crystal & space group & method & result \\
\hline
Zn$_4$Si$_2$O$_7$(OH)$_2$·H$_2$O & Imm2 & r²SCAN0 & cell volume V (Z = 2) 454.4 Å³ \\
CoAgAl$_2$ & Fm$\bar{3}$m & EAM (force field) & cell volume V (16 atoms) 253.0 Å³; volume per atom 15.81 Å³ \\
Zn$_3$RuO$_5$ & Pmma & r²SCAN+U & cell volume V 202.5 Å³; number of atoms in the cell 18 \\
Zr$_3$C & Immm & SevenNet-0 (machine-learned potential) & cell volume V 156.7 Å³; number of atoms in the cell 8 \\
GdZr$_6$MoO$_{16}$ & C2 & r2SCAN & cell volume V (Z = 2) 552.0 Å³ \\
TiRuNi$_2$ & P4/mmm & MACE-MPA-0 (machine-learned potential) & cell volume V 50.94 Å³; number of atoms in the cell 4 \\
Ir$_4$Cu$_2$B$_3$ & Amm2 & PBE & cell volume V (Z = 2) 207.0 Å³ \\
Ti$_2$Pt$_2$S$_7$Se & Cm & PBEsol & cell volume V 457.7 Å³; number of atoms in the cell 24; volume per atom 19.07 Å³ \\
Ag4CdP12 & P21/c & r2SCAN & cell volume V (Z = 2) 661.6 Å³ \\
Mg$_2$Mn$_2$Ti & I4/mmm & MACE-MPA-0 (machine-learned potential) & cell volume V (10 atoms) 170.5 Å³; volume per atom 17.05 Å³ \\
LaSc$_2$Al$_3$ & P4/mmm & PBEsol & cell volume V 127.0 Å³; number of formula units Z 1; volume per atom 21.17 Å³ \\
La$_2$Ru$_2$Al & C2/c & r²SCAN+SOC & cell volume V 444.9 Å³; number of formula units Z 4; volume per atom 22.24 Å³ \\